Simulation summary

Crystal, Symmetry, Case, Theory, Remark, Result
SnMo(PO4)2, "C2/m, #12", -, r²SCAN+U, -, net magnetic moment μ 0.0 μ_B/atom
TmZn5, P63/mmc, -, r2SCAN meta-GGA, "metallic, and in good metals electrons carry most of the heat", B/G 1.77; longitudinal elastic wave velocity (vl) 4.37 km s⁻¹; vt 2.48 km s⁻¹; vm 2.75 km s⁻¹; TD 324 K; amorphous limit of the lattice thermal conductivity 0.81 W/(m·K)
KNaSmNbO5, "P4/nmm, #129", -, r2SCAN meta-GGA, -, mean atoms-in-molecules (AIM) charge on K 0.85 e; mean atoms-in-molecules (AIM) charge on Na 0.87 e; mean atoms-in-molecules (AIM) charge on Sm 2.24 e; mean atoms-in-molecules (AIM) charge on Nb 2.71 e; mean atoms-in-molecules (AIM) charge on O -1.33 e
manganese palladium arsenide (MnPdAs), "Pm, #6", -, r2SCAN meta-GGA, -, largest sphere-integrated spin magnetic moment 3.75 Bohr magnetons
sodium copper mercury chloride (Na2CuHgCl6), "P1, #1", -, r²SCAN+rVV10 shifted to the HSE06 gap, -, refractive index n at 56° from [010] (λ = 589 nm) 1.83; refractive index at 589 nm in a direction 42° from the a axis 1.94; refractive index at 589 nm at 27° to the c axis 1.97
intermetallic PdAuIn2, "P-3m1, #164", -, HSE06 hybrid DFT, -, lowest Γ-point phonon frequency excluding acoustic modes (imaginary reported as negative) 89.97 1/cm
CaZrTeO6, "P-31c, #163", -, r2SCAN meta-GGA, -, dNN(Te–O) 1.93 Å; dNN(Zr–O) 2.11 Å; dNN(Ca–O) 2.41 Å
strontium titanium oxide (SrTiO3), "P4mm, #99", Ti_i defect, DD-RSH-CAM, "By its imaginary polar vibration the perfect crystal would distort at 0 K, and these numbers are for the undistorted form", transition level ε(4+/3+) measured from the VBM 2.65 eV; transition level ε(4+/3+) measured down from the CBM 1.67 eV
CoPd2IrGe8, C2, at 9 GPa, MS-PBEl, -, density of states N(E) averaged over approximately EF ± 0.4 eV 0.277 states/eV per atom
PtCoO2(0001) [R-3m]/AgInO2(01-12) [R-3m] stack, -, -, r²SCAN+rVV10, -, shortest nearest-neighbour distance across the interface 2.03 Å; interfacial dipole 0.774 eV
amorphous La2Si2O7, -, "Ca on La's site, mean over sites", r2SCAN meta-GGA, the same calculation in HSE06 failed its lab check; a learned potential made the glass, transition level ε(0/-) measured from the VBM 0.49 eV
Sc8CSe3S3, "R-3m, #166", -, r2SCAN meta-GGA, -, plasma frequency ωp 2.53 eV; √⟨v_F²⟩ 2.94 ×10⁵ m/s; electrical resistivity times electron MFP 24.7 ×10⁻¹⁶ Ω m²; smallest intraband plasma frequency 1.88 eV; max. plasma freq. 2.79 eV; resistivity × MFP along the best axis 20.3 ×10⁻¹⁶ Ω m²
ScF3(110) [Pm-3m]/InP(110) [F-43m] stack, -, -, r²SCAN+rVV10 with HSE06 band edges, -, valence band offset ΔEv (positive if lower in the substrate) -5.54 eV; conduction band offset ΔEc (positive if lower in the substrate) 1.87 eV
calcium gold germanide (Ca3Au4Ge2), "C2/m, #12", -, r2SCAN meta-GGA, -, DOS(EF) 0.44 per eV per atom
ZnTiAs2O6, Cm, -, r2SCAN meta-GGA, -, elastic tensor component C44 17.2 GPa; elastic tensor component C55 15.4 GPa; elastic tensor component C66 34.2 GPa; elastic tensor component C15 13.8 GPa; elastic tensor component C25 11.1 GPa; elastic tensor component C35 15.4 GPa
SnO(001) [P4/nmm]/AgCl(100) [Fm-3m] stack, -, -, r²SCAN+rVV10 with HSE06 band edges, -, valence band offset ΔEv (positive if lower in the substrate) 0.950 eV; conduction band offset ΔEc (positive if lower in the substrate) -1.17 eV
"TiN(100) [Fm-3m]/NdHg(110) [Pm-3m] stack, coincidence cell 2", -, -, r²SCAN+rVV10, -, ideal work of separation (W_sep) 1.64 J m-2; shortest nearest-neighbour distance across the interface 2.55 Å; Φ(film) − Φ(substrate) -0.576 eV
cadmium mercury zinc selenide (CdHgZnSe3), "Pmm2, #25", on the lattice of CdHgZnS3, PBEsol+D3(BJ), -, computed Eg 0.2 eV
Pm-3m Ni3Ge(100) on P-3m1 Hf2N2S(01-11), -, -, r²SCAN+rVV10, this method failed a lab check: work of separation, ideal work of separation (W_sep) 2.72 J m-2
cesium chromium vanadium chloride (CsCrVCl6), "P312, #149", -, HSE06 hybrid DFT, -, mean atomic volume 30 A^3/atom
2H-CuAlO2, -, +1% biaxial strain in the (10-10) plane, r²SCAN+D4, -, computed direct band gap 2.856 eV
Sn3Ti3CoSeS, "P-6, #174", -, DFT (PBEsol), -, density of states N(E) averaged over approximately EF ± 0.2 eV 0.909 states/eV per atom
indium selenide (In2Se), "P63/mmc, #194", -, WC, doubtful: it includes the strain energy of another functional's geometry, formation enthalpy -0.3 eV/atom
BaZn2Hf2O7, I4/mmm, -, r2SCAN meta-GGA, -, mean atoms-in-molecules (AIM) charge on Ba 1.58 e; mean atoms-in-molecules (AIM) charge on Zn 1.34 e; mean atoms-in-molecules (AIM) charge on Hf 2.70 e; mean atoms-in-molecules (AIM) charge on O -1.38 e
sodium neptunium fluoride (NaNp2F9), "Pnma, #62", -, r2SCAN meta-GGA, -, bulk modulus B0 79 GPa
Pd2P2O7, "C2/c, #15", -, r2SCAN meta-GGA, -, E(VB) − E(VB−1) 0.00 eV
MgMnV(PO4)2F2, "P-1, #2", -, r²SCAN+U, -, rms vibrational amplitude of V in the a direction at 298 K 0.082 Å; root-mean-square displacement of vanadium atoms along b at 298 K 0.062 Å; root-mean-square displacement of vanadium along the c axis at 298 K 0.065 Å; rms vibrational amplitude of P in the a direction at 298 K 0.065 Å; root-mean-square displacement of phosphorus atoms along b at 298 K 0.065 Å; root-mean-square displacement of phosphorus along the c axis at 298 K 0.069 Å
Mg5Pd4Pt, P4/mmm, +3.38% shear strain between [100] and [001], r2SCAN meta-GGA, doubtful, density of states N(E) averaged over approximately EF ± 0.2 eV 0.250 states/eV per atom
mercury palladium fluoride (Hg2PdF4), "Immm, #71", -, r²SCAN+rVV10, -, zz component of the F electric-field-gradient tensor in its principal axis system 12.0 ×10²¹ V/m²; asymmetry parameter of the electric field gradient at F 0.43
KIBr2, "P63/mmc, #194", -, DFT (PBEsol), without LO-TO splitting, top zone-centre optical mode 208 1/cm
calcium manganese carbide (CaMn2C2), "Fddd, #70", -, r2SCAN meta-GGA, -, ε′(633 nm) 4.2; imaginary part of the dielectric constant at a wavelength of 633 nm 14
Pr3WO6(BO3), "P63, #173", at 300 K, r2SCAN meta-GGA, -, phonon frequency below which 50% of the heat is carried for a grain size of 100 nm 54 1/cm; phonon frequency below which 90% of the heat is carried for a grain size of 100 nm 181 1/cm